DFT results

Ni5CuGa4 [P4/mmm], -2.4% biaxial strain in the (001) plane by vdW-DF2 → density of states within about 0.2 eV of the Fermi energy 0.466 states/eV per atom